Simulation summary

triclinic Zn₃As₂O₈ (P1̄, triclinic); DFT-r2SCAN; effective mass of electrons 0.33 m0
C22H24Cd2N10O12S2 (P-1); r2SCAN+rVV10; hole effective mass mh* at 3° from the (100) normal 18 m0